HSE06+SOC gives p-type conduction in T2-MgAl2C2 a Seebeck coefficient α for a doping density of 1e+18/cm³ at 300 K of 604 μV K⁻¹, a Seebeck coefficient α for a doping density of 1e+19/cm³ at 300 K of 406 μV K⁻¹, a Seebeck coefficient α for a doping density of 1e+20/cm³ at 300 K of 209 μV K⁻¹ and a Seebeck coefficient α for a doping density of 1e+21/cm³ at 300 K of 43 μV K⁻¹.
r2SCAN+SOC gives mobile electrons in Sr4Al6WO16 [I-43m] a Seebeck coefficient α for a doping density of 1e+18/cm³ at 300 K of -419 μV K⁻¹, a Seebeck coefficient α for a doping density of 1e+19/cm³ at 300 K of -227 μV K⁻¹ and a Seebeck coefficient α for a doping density of 1e+20/cm³ at 300 K of -77 μV K⁻¹.
HSE06+SOC predicts that mobile electrons in La5GaSe8 [I-4] has a Seebeck coefficient α for a doping density of 1e+18/cm³ at 300 K of -428 μV K⁻¹, a Seebeck coefficient α for a doping density of 1e+19/cm³ at 300 K of -236 μV K⁻¹, a Seebeck coefficient α for a doping density of 1e+20/cm³ at 300 K of -85 μV K⁻¹ and a Seebeck coefficient α for a doping density of 1e+21/cm³ at 300 K of -57 μV K⁻¹.
r2SCAN+SOC predicts that p-type conduction in K4P3 [Cmcm] (remark: The undoped crystal's own electrons and holes change the coefficient by 10 μV/K or more up to 10²¹ per cm³ at 300 K, up to 10²¹ at 600 K and up to 10²¹ at 900 K, and the second set's often at heavier doping and lower temperature too. Those values, of which some even have their sign reversed, hang on the overlap, and on giving electrons and holes the same relaxation time. r2SCAN can close a real gap. HSE06 gives these bands no gap) has a Seebeck coefficient α for a doping density of 1e+21/cm³ at 300 K of 1 μV K⁻¹.
r2SCAN+SOC gives holes in Ca4GeP4 [P42/nmc] (remark: The undoped crystal's own electrons and holes change the coefficient by 10 μV/K or more up to 10¹⁹ per cm³ at 600 K and up to 10²⁰ at 900 K, and the second set's often at heavier doping and lower temperature too. Those values, of which some even have their sign reversed, hang on the gap, and on giving electrons and holes the same relaxation time. r2SCAN usually makes a gap too narrow. HSE06 gives these bands a gap of 0.79 eV) a Seebeck coefficient α for a doping density of 1e+18/cm³ at 300 K of 569 μV K⁻¹, a Seebeck coefficient α for a doping density of 1e+19/cm³ at 300 K of 372 μV K⁻¹, a Seebeck coefficient α for a doping density of 1e+20/cm³ at 300 K of 188 μV K⁻¹ and a Seebeck coefficient α for a doping density of 1e+21/cm³ at 300 K of 58 μV K⁻¹.
HSE06+SOC gives p-type conduction in SrLa2O4 [Cmcm] a Seebeck coefficient α for a doping density of 1e+18/cm³ at 300 K of 740 μV K⁻¹, a Seebeck coefficient α for a doping density of 1e+19/cm³ at 300 K of 541 μV K⁻¹, a Seebeck coefficient α for a doping density of 1e+20/cm³ at 300 K of 344 μV K⁻¹ and a Seebeck coefficient α for a doping density of 1e+21/cm³ at 300 K of 150 μV K⁻¹.
r2SCAN+SOC gives mobile electrons in ordered CuIn0.5Al0.5Se0.5S1.5 [P1] a Seebeck coefficient α for a doping density of 1e+18/cm³ at 300 K of -277 μV K⁻¹, a Seebeck coefficient α for a doping density of 1e+19/cm³ at 300 K of -110 μV K⁻¹ and a Seebeck coefficient α for a doping density of 1e+20/cm³ at 300 K of -31 μV K⁻¹.
r2SCAN+SOC gives p-type conduction in ordered HgSe0.5S0.5 [I-42d] (remark: The undoped crystal's own electrons and holes change the coefficient by 10 μV/K or more up to 10¹⁹ per cm³ at 300 K, up to 10²⁰ at 600 K and up to 10²⁰ at 900 K, and the second set's often at heavier doping and lower temperature too. Those values, of which some even have their sign reversed, hang on the gap, and on giving electrons and holes the same relaxation time. r2SCAN can close a real gap. HSE06 gives these bands a gap of 0.01 eV) a Seebeck coefficient α for a doping density of 1e+18/cm³ at 300 K of -38 μV K⁻¹, a Seebeck coefficient α for a doping density of 1e+19/cm³ at 300 K of 95 μV K⁻¹, a Seebeck coefficient α for a doping density of 1e+20/cm³ at 300 K of 162 μV K⁻¹ and a Seebeck coefficient α for a doping density of 1e+21/cm³ at 300 K of 51 μV K⁻¹.
r2SCAN+SOC gives p-type conduction in pyrochlore Nd2Pt2O7 (remark: The undoped crystal's own electrons and holes change the coefficient by 10 μV/K or more up to 10¹⁸ per cm³ at 900 K, and the second set's often at heavier doping and lower temperature too. Those values hang on the gap, and on giving electrons and holes the same relaxation time. r2SCAN usually makes a gap too narrow. In the DFT code and without spin-orbit coupling, HSE06 gives these bands a gap of 2.67 eV; The holes are so heavy that they may hop rather than move in bands, which the calculation assumes) a Seebeck coefficient α for a doping density of 1e+18/cm³ at 300 K of 777 μV K⁻¹, a Seebeck coefficient α for a doping density of 1e+19/cm³ at 300 K of 579 μV K⁻¹, a Seebeck coefficient α for a doping density of 1e+20/cm³ at 300 K of 381 μV K⁻¹ and a Seebeck coefficient α for a doping density of 1e+21/cm³ at 300 K of 190 μV K⁻¹.
HSE06+SOC predicts that p-type conduction in barium carbide [C2/c] has a Seebeck coefficient α for a doping density of 1e+18/cm³ at 300 K of 771 μV K⁻¹, a Seebeck coefficient α for a doping density of 1e+19/cm³ at 300 K of 573 μV K⁻¹, a Seebeck coefficient α for a doping density of 1e+20/cm³ at 300 K of 375 μV K⁻¹ and a Seebeck coefficient α for a doping density of 1e+21/cm³ at 300 K of 182 μV K⁻¹.
HSE06+SOC gives holes in BaSb2B2O7 [R32] a Seebeck coefficient α for a doping density of 1e+18/cm³ at 300 K of 520 μV K⁻¹, a Seebeck coefficient α for a doping density of 1e+19/cm³ at 300 K of 324 μV K⁻¹, a Seebeck coefficient α for a doping density of 1e+20/cm³ at 300 K of 145 μV K⁻¹ and a Seebeck coefficient α for a doping density of 1e+21/cm³ at 300 K of 38 μV K⁻¹.
r2SCAN+SOC gives p-type conduction in Sr2MgH6 [P-3m1] a Seebeck coefficient α for a doping density of 1e+18/cm³ at 300 K of 610 μV K⁻¹, a Seebeck coefficient α for a doping density of 1e+19/cm³ at 300 K of 413 μV K⁻¹, a Seebeck coefficient α for a doping density of 1e+20/cm³ at 300 K of 222 μV K⁻¹ and a Seebeck coefficient α for a doping density of 1e+21/cm³ at 300 K of 58 μV K⁻¹.
r2SCAN+SOC gives mobile electrons in ordered Hg0.5Cd0.5Se [P3m1] (remark: The undoped crystal's own electrons and holes change the coefficient by 10 μV/K or more up to 10¹⁸ per cm³ at 600 K and up to 10¹⁹ at 900 K, and the second set's often at heavier doping and lower temperature too. Those values hang on the gap, and on giving electrons and holes the same relaxation time. r2SCAN usually makes a gap too narrow. HSE06 gives these bands a gap of 0.47 eV) a Seebeck coefficient α for a doping density of 1e+18/cm³ at 300 K of -89 μV K⁻¹ and a Seebeck coefficient α for a doping density of 1e+19/cm³ at 300 K of -40 μV K⁻¹.
HSE06+SOC predicts that p-type conduction in yttrium sulfate [R-3c] (remark: The holes are so heavy that they may hop rather than move in bands, which the calculation assumes) has a Seebeck coefficient α for a doping density of 1e+18/cm³ at 300 K of 748 μV K⁻¹, a Seebeck coefficient α for a doping density of 1e+19/cm³ at 300 K of 550 μV K⁻¹, a Seebeck coefficient α for a doping density of 1e+20/cm³ at 300 K of 353 μV K⁻¹ and a Seebeck coefficient α for a doping density of 1e+21/cm³ at 300 K of 164 μV K⁻¹.
r2SCAN+SOC gives p-type conduction in Sn2As2Te5 [P-3m1] (remark: The undoped crystal's own electrons and holes change the coefficient by 10 μV/K or more up to 10¹⁹ per cm³ at 300 K, up to 10²⁰ at 600 K and up to 10²⁰ at 900 K, and the second set's often at heavier doping and lower temperature too. Those values hang on the gap, and on giving electrons and holes the same relaxation time. r2SCAN usually makes a gap too narrow) a Seebeck coefficient α for a doping density of 1e+18/cm³ at 300 K of 161 μV K⁻¹, a Seebeck coefficient α for a doping density of 1e+19/cm³ at 300 K of 228 μV K⁻¹ and a Seebeck coefficient α for a doping density of 1e+20/cm³ at 300 K of 108 μV K⁻¹.
HSE06+SOC predicts that p-type conduction in K2ZnGe2O6 [C2221] has a Seebeck coefficient α for a doping density of 1e+18/cm³ at 300 K of 628 μV K⁻¹, a Seebeck coefficient α for a doping density of 1e+19/cm³ at 300 K of 430 μV K⁻¹, a Seebeck coefficient α for a doping density of 1e+20/cm³ at 300 K of 240 μV K⁻¹ and a Seebeck coefficient α for a doping density of 1e+21/cm³ at 300 K of 85 μV K⁻¹.
HSE06+SOC gives electrons in Ba2ZnSb2 [Ibam] a Seebeck coefficient α for a doping density of 1e+18/cm³ at 300 K of -494 μV K⁻¹, a Seebeck coefficient α for a doping density of 1e+19/cm³ at 300 K of -302 μV K⁻¹, a Seebeck coefficient α for a doping density of 1e+20/cm³ at 300 K of -139 μV K⁻¹ and a Seebeck coefficient α for a doping density of 1e+21/cm³ at 300 K of -43 μV K⁻¹.
r2SCAN+SOC predicts that electrons in Ag2HgSI2 [Cmc21] has a Seebeck coefficient α for a doping density of 1e+18/cm³ at 300 K of -329 μV K⁻¹, a Seebeck coefficient α for a doping density of 1e+19/cm³ at 300 K of -148 μV K⁻¹ and a Seebeck coefficient α for a doping density of 1e+20/cm³ at 300 K of -41 μV K⁻¹.
HSE06+SOC predicts that p-type conduction in ordered AgSn0.5Ge0.5S2 [Pmn21] has a Seebeck coefficient α for a doping density of 1e+18/cm³ at 300 K of 586 μV K⁻¹, a Seebeck coefficient α for a doping density of 1e+19/cm³ at 300 K of 389 μV K⁻¹, a Seebeck coefficient α for a doping density of 1e+20/cm³ at 300 K of 199 μV K⁻¹ and a Seebeck coefficient α for a doping density of 1e+21/cm³ at 300 K of 48 μV K⁻¹.
HSE06+SOC predicts that p-type conduction in SrCaGeS4 [P21/m] has a Seebeck coefficient α for a doping density of 1e+18/cm³ at 300 K of 533 μV K⁻¹, a Seebeck coefficient α for a doping density of 1e+19/cm³ at 300 K of 338 μV K⁻¹, a Seebeck coefficient α for a doping density of 1e+20/cm³ at 300 K of 166 μV K⁻¹ and a Seebeck coefficient α for a doping density of 1e+21/cm³ at 300 K of 47 μV K⁻¹.
r2SCAN+SOC predicts that holes in LiB2N2H11 [P21/c] has a Seebeck coefficient α for a doping density of 1e+18/cm³ at 300 K of 741 μV K⁻¹, a Seebeck coefficient α for a doping density of 1e+19/cm³ at 300 K of 543 μV K⁻¹, a Seebeck coefficient α for a doping density of 1e+20/cm³ at 300 K of 346 μV K⁻¹ and a Seebeck coefficient α for a doping density of 1e+21/cm³ at 300 K of 164 μV K⁻¹.
HSE06+SOC predicts that mobile electrons in K2GeAs2 [Ibam] has a Seebeck coefficient α for a doping density of 1e+18/cm³ at 300 K of -575 μV K⁻¹, a Seebeck coefficient α for a doping density of 1e+19/cm³ at 300 K of -378 μV K⁻¹, a Seebeck coefficient α for a doping density of 1e+20/cm³ at 300 K of -193 μV K⁻¹ and a Seebeck coefficient α for a doping density of 1e+21/cm³ at 300 K of -71 μV K⁻¹.
r2SCAN+SOC predicts that p-type conduction in Ba(OH)Br·2H2O [P4/nmm] has a Seebeck coefficient α for a doping density of 1e+18/cm³ at 300 K of 696 μV K⁻¹, a Seebeck coefficient α for a doping density of 1e+19/cm³ at 300 K of 498 μV K⁻¹, a Seebeck coefficient α for a doping density of 1e+20/cm³ at 300 K of 302 μV K⁻¹ and a Seebeck coefficient α for a doping density of 1e+21/cm³ at 300 K of 129 μV K⁻¹.
r2SCAN+SOC predicts that holes in LaTaO4 [Pbca] has a Seebeck coefficient α for a doping density of 1e+18/cm³ at 300 K of 657 μV K⁻¹, a Seebeck coefficient α for a doping density of 1e+19/cm³ at 300 K of 460 μV K⁻¹, a Seebeck coefficient α for a doping density of 1e+20/cm³ at 300 K of 273 μV K⁻¹ and a Seebeck coefficient α for a doping density of 1e+21/cm³ at 300 K of 111 μV K⁻¹.
HSE06+SOC predicts that p-type conduction in Y2SiO4(CO3) [P-1] (remark: The holes are so heavy that they may hop rather than move in bands, which the calculation assumes) has a Seebeck coefficient α for a doping density of 1e+18/cm³ at 300 K of 740 μV K⁻¹, a Seebeck coefficient α for a doping density of 1e+19/cm³ at 300 K of 542 μV K⁻¹, a Seebeck coefficient α for a doping density of 1e+20/cm³ at 300 K of 345 μV K⁻¹ and a Seebeck coefficient α for a doping density of 1e+21/cm³ at 300 K of 152 μV K⁻¹.
r2SCAN+SOC predicts that p-type conduction in RbMgBO3 [P213] (remark: The holes are so heavy that they may hop rather than move in bands, which the calculation assumes) has a Seebeck coefficient α for a doping density of 1e+18/cm³ at 300 K of 793 μV K⁻¹, a Seebeck coefficient α for a doping density of 1e+19/cm³ at 300 K of 595 μV K⁻¹, a Seebeck coefficient α for a doping density of 1e+20/cm³ at 300 K of 396 μV K⁻¹ and a Seebeck coefficient α for a doping density of 1e+21/cm³ at 300 K of 192 μV K⁻¹.
r2SCAN+SOC predicts that mobile electrons in CsC2N5 [C2/c] (remark: The electrons are so heavy that they may hop rather than move in bands, which the calculation assumes) has a Seebeck coefficient α for a doping density of 1e+18/cm³ at 300 K of -704 μV K⁻¹, a Seebeck coefficient α for a doping density of 1e+19/cm³ at 300 K of -505 μV K⁻¹, a Seebeck coefficient α for a doping density of 1e+20/cm³ at 300 K of -308 μV K⁻¹ and a Seebeck coefficient α for a doping density of 1e+21/cm³ at 300 K of -119 μV K⁻¹.
r2SCAN+SOC gives mobile electrons in CuAuAl2Te4 [I-4] a Seebeck coefficient α for a doping density of 1e+18/cm³ at 300 K of -223 μV K⁻¹, a Seebeck coefficient α for a doping density of 1e+19/cm³ at 300 K of -78 μV K⁻¹ and a Seebeck coefficient α for a doping density of 1e+20/cm³ at 300 K of -71 μV K⁻¹.
r2SCAN+SOC predicts that mobile electrons in zinc cyanamide [R-3m] has a Seebeck coefficient α for a doping density of 1e+18/cm³ at 300 K of -541 μV K⁻¹, a Seebeck coefficient α for a doping density of 1e+19/cm³ at 300 K of -344 μV K⁻¹, a Seebeck coefficient α for a doping density of 1e+20/cm³ at 300 K of -160 μV K⁻¹ and a Seebeck coefficient α for a doping density of 1e+21/cm³ at 300 K of -44 μV K⁻¹.
r2SCAN+SOC gives p-type conduction in lithium ammonium monofluorophosphate [P21/c] (remark: The holes are so heavy that they may hop rather than move in bands, which the calculation assumes) a Seebeck coefficient α for a doping density of 1e+18/cm³ at 300 K of 821 μV K⁻¹, a Seebeck coefficient α for a doping density of 1e+19/cm³ at 300 K of 622 μV K⁻¹, a Seebeck coefficient α for a doping density of 1e+20/cm³ at 300 K of 424 μV K⁻¹ and a Seebeck coefficient α for a doping density of 1e+21/cm³ at 300 K of 227 μV K⁻¹.
HSE06+SOC gives p-type conduction in barium zirconate [I4/mcm] a Seebeck coefficient α for a doping density of 1e+18/cm³ at 300 K of 740 μV K⁻¹, a Seebeck coefficient α for a doping density of 1e+19/cm³ at 300 K of 542 μV K⁻¹, a Seebeck coefficient α for a doping density of 1e+20/cm³ at 300 K of 345 μV K⁻¹ and a Seebeck coefficient α for a doping density of 1e+21/cm³ at 300 K of 157 μV K⁻¹.
HSE06+SOC gives mobile electrons in Sr4BiNTe [I4mm] a Seebeck coefficient α for a doping density of 1e+18/cm³ at 300 K of -360 μV K⁻¹, a Seebeck coefficient α for a doping density of 1e+19/cm³ at 300 K of -175 μV K⁻¹ and a Seebeck coefficient α for a doping density of 1e+20/cm³ at 300 K of -53 μV K⁻¹.